## orthorhombic ordered LaTa$_{0.5}$Nb$_{1.5}$Co$_{2}$ [C222]
GGA-PBEsol results
average DOS within approximately ±0.2 eV of the Fermi level: 0.650 states/eV per atom
Voigt–Reuss–Hill shear modulus: 49.72 GPa
polycrystalline Young's modulus (Hill): 131.8 GPa
Hill-averaged Poisson ratio: 0.325
polycrystalline longitudinal elastic wave velocity v$_{l}$: 4.645 km s⁻¹
speed of sound (shear waves, polycrystal): 2.365 km s⁻¹

## trigonal PuMgBe$_{2}$H$_{8}$ [P$\bar{3}$]
HSE results
calculated E$_{g}$^dir: 0.44 eV